Computed values

S on the F site in SrLa2S2F4 (I4/mmm) was studied in r2SCAN with HSE06 band edges, where its acceptor ionization energy (0/-) equals 1.26 eV and its (0/-) thermodynamic transition level below the conduction band edge equals 1.49 eV.

O replacing F in alpha-aluminium trifluoride was studied in HSE06, where its (+/0) thermodynamic transition level above the valence band edge equals 1.82 eV, its donor ionization energy (+/0) equals 8.70 eV, its acceptor ionization energy (0/-) equals 5.19 eV and its (0/-) thermodynamic transition level below the conduction band edge equals 5.33 eV.

Gd replacing Hf in non-crystalline O0.6667Hf0.1667Si0.1667 (site-averaged) was studied in r2SCAN (remark: the same calculation in HSE06 failed its lab check; a learned potential made the glass), where its acceptor ionization energy (0/-) equals 0.48 eV.

Within HSE06, C replacing O in kotoite (trimagnesium diborate) (4g site at (0.25, 0.68, 0)) (remark: further charges may be stable) is found to have a (+/0) thermodynamic transition level above the valence band edge of 2.38 eV, a donor ionization energy (+/0) of 4.89 eV, an acceptor ionization energy (0/-) of 3.04 eV, a (0/-) thermodynamic transition level below the conduction band edge of 4.22 eV, a (-/2-) thermodynamic transition level above the valence band edge of 5.67 eV and a (-/2-) thermodynamic transition level below the conduction band edge of 1.59 eV.

Substitutional B neighboring substitutional Pt in c-elemental silicon was studied in r2SCAN, where its (+/0) thermodynamic transition level above the valence band edge equals 0.16 eV and its acceptor ionization energy (0/-) equals 0.57 eV.

Within r2SCAN, N replacing O neighboring the O vacancy in rutile tin(IV) oxide is found to have a (2+/+) thermodynamic transition level above the valence band edge of 0.56 eV.

Within r2SCAN with HSE06 band edges, the Ga vacancy in GaVO4 (gallium orthovanadate) (Cmcm) (remark: further charges may be stable) is found to have a (-/2-) thermodynamic transition level above the valence band edge of 1.67 eV, a (-/2-) thermodynamic transition level below the conduction band edge of 3.09 eV, a (2-/3-) thermodynamic transition level above the valence band edge of 1.75 eV and a (2-/3-) thermodynamic transition level below the conduction band edge of 3.01 eV.

Ho replacing Sr in Sr3WO6 (tristrontium tungstate) (P2_1/c) (on the 2a site, fractional coordinates 0, 0, 0) was studied in r2SCAN with HSE06 band edges (remark: further charges may be stable; 4f levels left out), where its (+/0) thermodynamic transition level above the valence band edge equals 3.83 eV and its donor ionization energy (+/0) equals 0.70 eV.